Computed values

1. hexagonal MgTe(10-10)/trigonal SrMg2As2(0001) interface: r2SCAN+rVV10 work of separation 0.818 J/m², shortest distance across 2.66 Å, interface dipole 1.16 eV
2. rhombohedral Ir3Cu (space group R-3m, No. 166), on the lattice of Ir3Pt: MVS density of states within about 0.2 eV of the Fermi level 0.770 states/eV per atom, mean Fermi velocity 5.659 10⁵ m/s
3. trigonal RhSF (space group P3m1, No. 156), O_{F} defect, in the growth that favours it most: r2SCAN+rVV10 with HSE06 band edges formation energy with Fermi level in mid gap 1.08 eV
4. monoclinic Rh4IrCu (space group C2/m, No. 12): r2SCAN nearest neighbours (Rh–Cu) 2.66 Å, nearest neighbours (Rh–Rh) 2.66 Å, nearest neighbours (Ir–Cu) 2.67 Å
5. cubic Mg3ZnSe4 (space group P-43m, No. 215), Li_{Zn} defect: r2SCAN+rVV10 with HSE06 band edges (remark: further charges may be stable) unpaired electrons (charge 0) 1, unpaired electrons (charge -1) 0.00
6. trigonal CaZnSnF6 (space group P312, No. 149): r2SCAN electrons per atom (filled shells, F 2p) 5.7, band centre from the valence band top (filled shells, F 2p) -3.95 eV
7. cubic Co7Ni (space group Fm-3m, No. 225), Ir_{Co} defect (next to 12 Co), 14.3% Ir: PBEsol density of states within about 0.4 eV of the Fermi level 1.308 states/eV per atom, spin polarisation near the Fermi level -37.07 %, net spin moment of the cell 10.12 μB, largest spin moment on one atom 1.527 μB
8. tetragonal Sc4Rh5Zn (space group P4/mmm, No. 123): r2SCAN mean Bader charge (Sc) 1.57 e, mean Bader charge (Rh) -1.32 e, mean Bader charge (Zn) 0.33 e
9. Ge channel with an a-Hf0.6Zr0.4O2 dielectric: r2SCAN with hybrid band edges (remark: a learned potential made the glass; this method failed its lab check) electron barrier 2.346 eV, hole barrier 2.833 eV
10. YCu2Sn2 (space group P21/m): r2SCAN electrons per atom (filled shells, Y 4d) 2.1, band centre from the Fermi level (filled shells, Y 4d) -2.34 eV, electrons per atom (filled shells, Cu 3d) 9.7, band centre from the Fermi level (filled shells, Cu 3d) -3.53 eV, electrons per atom (filled shells, Sn 5s) 1.4, band centre from the Fermi level (filled shells, Sn 5s) -7.83 eV
11. AgPtAsS2 (space group Cmc21), holes: HSE06 + SOC Seebeck coefficient at 900 K (doping 1e+18 per cm³) 74 μV/K, Seebeck coefficient at 900 K (doping 1e+19 per cm³) 371 μV/K, Seebeck coefficient at 900 K (doping 1e+20 per cm³) 212 μV/K, Seebeck coefficient at 900 K (doping 1e+21 per cm³) 104 μV/K
12. hexagonal Sc2WB6 (space group P6/mmm, No. 191): r2SCAN reflectance (450 nm) 47 %, reflectance (550 nm) 51 %, reflectance (633 nm) 55 %, reflectance (650 nm) 55 %
13. orthorhombic neodymium metaphosphate (space group C222_1, No. 20): HSE06 with spin-orbit coupling where it matters, over all directions (remark: without spin-orbit coupling) mean electron mass 0.63 electron masses
14. monoclinic Y2RuO6 (space group P2_1/c, No. 14): r2SCAN net moment 0.00 μB per atom
15. rhombohedral CoGa4 (space group R-3m, No. 166): r2SCAN density 6.78 g/cm³, energy above competing phases 82 meV/atom, cohesive energy 3.28 eV/atom, states at Fermi level 0.34 per eV per atom
16. tetragonal copper iron selenide (space group P-42m, No. 111), (111) facet, terminated by CuFe2 over 3 Se and, on the other side, terminated by Cu over Se: r2SCAN mean surface energy 0.58 J/m², mean tensile surface stress averaged over directions 0.1 N/m
17. monoclinic NaSbP2S6 (space group P2_1/c, No. 14): r2SCAN electron mass within layers 0.89 m_e, electron density of states mass 2.4 m_e, effective density of conduction states at 300 K 9.1e+19 per cm³, distance to the next conduction band 0.05 eV, hole mass 2.3 m_e, hole mass within layers 2.0 m_e
18. rhombohedral Ba2SrTeO6 (space group R-3, No. 148), H_{i} defect, in the growth that favours it most: r2SCAN with HSE06 band edges formation energy with Fermi level at valence band top (charge +1) -1.57 eV, formation energy with Fermi level at valence band top (charge 0) 2.71 eV, formation energy with Fermi level at valence band top (charge -1) 6.35 eV
19. orthorhombic CuGa (space group Pnma, No. 62): r2SCAN nearest neighbours (Cu–Ga) 2.50 Å
20. orthorhombic GeCu2O4 (space group Fddd, No. 70), +2% biaxial strain in the (110) plane, other dimensions held: PBEsol+DMFT largest lasting moment of a d shell in the paramagnet 0.858 μB, largest instantaneous moment of a d shell 0.941 μB
21. I-42d ZnSnP2(100) on Fd-3m Ge(100), fit 2: r2SCAN+rVV10 with dielectric-dependent hybrid r2SCAN band edges (remark: this method missed its lab check) valence offset (film less substrate) -0.79 eV, conduction offset (film less substrate) 0.38 eV
22. LiCaAlN2 (space group P21/c): r2SCAN+rVV10 energy of formation -1.27 eV per atom
23. triclinic AlCrVO7 (space group P-1, No. 2): r2SCAN density 3.16 g/cm³, energy above competing phases -11 meV/atom, cohesive energy 5.57 eV/atom
24. orthorhombic CdGaSbS (space group Pmn2_1, No. 31), temperature: 600, bands: hse06, carriers: holes, doping: 19: AMSET without the carriers' screening of phonons (r2SCAN's bands fitted to HSE06's, with spin-orbit coupling) share of polar phonons in the pure crystal's scattering of holes at 600 K 89 %, rate at which polar phonons scatter holes in the pure crystal at 600 K 77.4 per ps, Seebeck coefficient with 10¹⁹ holes per cm³ at 600 K by AMSET 328 μV/K
25. monoclinic Cu2AgGa8 (space group C2/m, No. 12): r2SCAN states at the Fermi level 0.34 per eV per atom
26. WCoBe (space group Imma), (121) surface: r2SCAN surface energy 3.27 J/m²
27. tetragonal RhGe2 (space group I4/mcm, No. 140): r2SCAN mean Bader charge (Rh) -0.56 e, mean Bader charge (Ge) 0.28 e
28. cubic ScRh3(100)/tetragonal PrSF(001) interface: r2SCAN+rVV10 shortest distance across 2.38 Å, interface dipole 0.18 eV
29. Ca2CuIrO6 (space group P-1): r2SCAN Curie Weiss temperature -115 K, fastest magnon speed 13 km/s
30. BaBi2O4 (space group C2/m): HSEsol energy of formation -1.72 eV per atom
31. hexagonal Gd3WO6Cl3 (space group P6_3/m, No. 176), at 600 K: r2SCAN lattice thermal conductivity (a) 0.96 W/(m K), lattice thermal conductivity (b) 0.96 W/(m K), lattice thermal conductivity (c) 2.1 W/(m K)
32. La2Ni3Ga2 (space group Cmcm): r2SCAN interband ε2 (3 eV) 15, interband ε2 (5 eV) 7.3